First-principles data

Formula & Space group & Method & Remark & Energy of mixing from SrTe and PbTe in the Fm-3m structure [meV/atom] \\
\hline
SrPbTe2 & P4/mmm & WC & doubtful: it includes the strain energy of another functional's geometry & 15.49 \\